First-principles data

Fe2HfO6Sn [P1] | r2SCAN+U | Curie point: 56 K | mean-field ordering temperature: 82 K | θ_CW: -82 K | bandwidth of the spin-wave dispersion: 11 meV
Co2Mg2Sc7 [Imm2] | DFT-r2SCAN | Curie point: 190 K | mean-field ordering temperature: 323 K | θ_CW: 323 K | bandwidth of the spin-wave dispersion: 284 meV